As0.5Se0.234S0.216Ga0.05 glass by HSE06 (remark: a learned potential made the glass) => theoretical band gap (tail states excluded) 2.072 eV
Te0.71Si0.12Sb0.1As0.07 glass by HSE06 (remark: a learned potential made the glass) => theoretical band gap (tail states excluded) 1.341 eV
Te0.59As0.26Ge0.15 glass by r²SCAN+D3 (remark: a learned potential made the glass) => theoretical band gap (tail states excluded) 1.050 eV
Te0.85Sb0.15 glass by HSE06 (remark: a learned potential made the glass) => theoretical band gap (tail states excluded) 1.003 eV